Simulation summary

We ran MACE-MPA-0 (machine-learned potential) on ScBa2Cu3O7 (space group Pmmm) and found that its unit cell volume (Z = 1) is 173.7 Å³ and its volume per atom is 13.36 Å³. We ran DFT (PBEsol) on Ti3GeN (space group Cmcm, #63) and found that its unit cell volume (20 atoms) is 261.8 Å³. When GaCuPdIr (space group F-43m, #216) is calculated with DFT (r2SCAN), the unit cell volume is 215.3 Å³, the number of formula units Z is 4 and the volume per atom is 13.46 Å³. When Ni3CoLa4O10 (space group P-1, #2) is calculated with DFT (r2SCAN), the unit cell volume is 228.1 Å³, the number of atoms in the cell is 18 and the volume per atom is 12.67 Å³. When Ti2Sc2O7 (space group C2/c, #15) is calculated with r²SCANh, the unit cell volume is 954.8 Å³ and the number of formula units Z is 8. We ran DFT (PBEsol) on AuRh4 (space group I4/m, #87) and found that its unit cell volume is 141.7 Å³ and its number of atoms in the cell is 10. When PbCoNb (space group F-43m, #216) is calculated with DFT (PBE), the unit cell volume is 221.7 Å³ and the number of atoms in the cell is 12. We ran DFT (r2SCAN) on Al5P2AsSb2 (space group Imm2) and found that its unit cell volume is 485.3 Å³ and its number of atoms in the cell is 20. When Cr3H9S2O15 (space group P1) is calculated with r²SCAN+U+rVV10, the unit cell volume (Z = 1) is 252.9 Å³. We ran r²SCAN+U on Fe3Li5F12 (space group P1, #1) and found that its unit cell volume is 202.4 Å³ and its number of atoms in the cell is 20. We ran DFT (r2SCAN) on Pb2Mg3Na2 (space group P21/m, #11) and found that its unit cell volume (14 atoms) is 363.2 Å³. We ran hybrid DFT (HSE06) on Ag3Ir2Sc3 (space group P-62m, #189) and found that its unit cell volume (8 atoms) is 148.2 Å³.